{"compound": "Co1 In1 Mn2 N1", "space_group": "P4/mmm", "method": "r²SCAN", "optical dielectric constant (real part, 633 nm)": 2.3, "ε2 at 633 nm": 17}
{"compound": "Hf1 Ru2 Zr1", "space_group": "P4/mmm", "method": "r²SCAN", "optical dielectric constant (real part, 633 nm)": 5.8, "ε2 at 633 nm": 24}
{"compound": "Au4 Ca2 Sr1", "space_group": "Immm", "method": "r²SCAN", "optical dielectric constant (real part, 633 nm)": -5.0, "ε2 at 633 nm": 14}
{"compound": "SrZn2Ga5", "space_group": "Immm", "method": "r²SCAN", "optical dielectric constant (real part, 633 nm)": -21, "ε2 at 633 nm": 40}
{"compound": "TiRuSi", "space_group": "Ima2", "method": "r²SCAN", "optical dielectric constant (real part, 633 nm)": 13, "ε2 at 633 nm": 30}
{"compound": "NbAl", "space_group": "Cmmm", "method": "r²SCAN", "optical dielectric constant (real part, 633 nm)": -4.3, "ε2 at 633 nm": 18}
{"compound": "Ag1 La2 Pd9", "space_group": "P4/mmm", "method": "r²SCAN", "optical dielectric constant (real part, 633 nm)": 6.6, "ε2 at 633 nm": 17}
{"compound": "AlB2", "space_group": "P6/mmm", "method": "r²SCAN", "optical dielectric constant (real part, 633 nm)": -10, "ε2 at 633 nm": 3.5}
{"compound": "Ca2 In3 Pd1", "space_group": "P6_3/mmc", "method": "r²SCAN", "optical dielectric constant (real part, 633 nm)": -7.9, "ε2 at 633 nm": 13}
{"compound": "Ir1 Mg2 Y1", "space_group": "Cmcm", "method": "r²SCAN", "optical dielectric constant (real part, 633 nm)": -0.96, "ε2 at 633 nm": 14}
{"compound": "Hf2 N1 Sc1 Zn1", "space_group": "P4/mmm", "method": "r²SCAN", "optical dielectric constant (real part, 633 nm)": 8.2, "ε2 at 633 nm": 18}
{"compound": "Au2 Li1 O4 Pd1", "space_group": "C2/m", "method": "r²SCAN", "optical dielectric constant (real part, 633 nm)": 6.8, "ε2 at 633 nm": 7.6}